DFT results

crystal & symmetry & functional & remark & result \\
\hline
Mo2N (dimolybdenum nitride) & Pbcn, no. 60 & DFT (r2SCAN) & - & unit-cell volume 146.0 Å³; number of atoms in the cell 12 \\
ScBN2 & R3m & PET-OMat-S (machine-learned potential) & - & unit-cell volume (hexagonal axes) 122.5 Å³; number of formula units Z 3 \\
BaAgAuTe2 & Cmme & r2SCAN+rVV10 & - & unit-cell volume 594.4 Å³; number of formula units Z 4 \\
ordered W0.375Mo0.625 & P-4m2, no. 115 & r2SCAN+SOC & - & unit-cell volume (8 atoms) 126.0 Å³ \\
PbHf3O8 & P-42m & DFT (r2SCAN) & - & unit-cell volume (12 atoms) 138.4 Å³ \\
CuCl & Fm-3m & r2SCAN+rVV10 & - & unit-cell volume (Z = 4) 128.6 Å³; volume per atom 16.07 Å³ \\
Ho3P2S & Immm, no. 71 & DFT (r2SCAN) & - & unit-cell volume (12 atoms) 260.9 Å³ \\
Cs2SnCl4Br2 & I4/mmm & PBEsol+D3(BJ)-ATM & - & unit-cell volume (18 atoms) 538.7 Å³ \\
AlBP2 & P3m1, no. 156 & rev-vdW-DF2 & - & unit-cell volume (Z = 2) 121.2 Å³; volume per atom 15.15 Å³ \\
HfTiO4 & I41/amd & DFT-PBE & doubtful & unit-cell volume 295.9 Å³; number of atoms in the cell 24 \\
Ni2TiP2 & I4/mmm, no. 139 & DFT (LDA) & - & unit-cell volume (Z = 2) 117.9 Å³ \\
BeSiS3 & Pmna, no. 53 & DFT (r2SCAN) & - & unit-cell volume (40 atoms) 772.4 Å³ \\
AgPF4 & Cmmm, no. 65 & PET-MAD-S 1.6 (machine-learned potential) & - & unit-cell volume (Z = 2) 178.7 Å³; volume per atom 14.89 Å³ \\
Na2Pb2S3 & R-3m & r2SCAN+rVV10 & - & unit-cell volume (hexagonal axes, Z = 3) 516.8 Å³ \\
La2TiZnAs2O2 & P-4m2 & hybrid DFT (HSE06) & - & unit-cell volume 153.4 Å³; number of formula units Z 1 \\
zinc-blende cadmium sulphide & - & DFT-PBE & - & unit-cell volume 208.2 Å³; number of formula units Z 4; volume per atom 26.03 Å³ \\
NbAg3S3Se & R3m, no. 160 & rMS-RPBEl & - & unit-cell volume (hexagonal axes) 687.6 Å³; number of atoms in the cell 24; volume per atom 28.65 Å³ \\
Ta3Te4 & P6_3/m, no. 176 & DFT (r2SCAN) & - & unit-cell volume 366.1 Å³; number of formula units Z 2 \\
AlB2-type VB2 & P6/mmm & r2SCAN-L & - & unit-cell volume 23.40 Å³; number of atoms in the cell 3 \\
AgLi2F4 & C2/c, no. 15 & DFT (r2SCAN) & - & unit-cell volume 305.8 Å³; number of formula units Z 4; volume per atom 10.92 Å³ \\
Cr4OF11 & C2, no. 5 & PBE+U & - & unit-cell volume (32 atoms) 401.0 Å³ \\
MnMgLi2F6 & R3, no. 146 & r2SCAN+U & - & unit-cell volume (hexagonal axes, Z = 3) 313.8 Å³ \\
beta-sodium ferrite & - & DFT (r2SCAN) & - & unit-cell volume 214.4 Å³; number of formula units Z 4; volume per atom 13.40 Å³ \\
Nb2MoRu & P4/mmm & DFT-PBEsol & - & unit-cell volume (4 atoms) 63.52 Å³; volume per atom 15.88 Å³ \\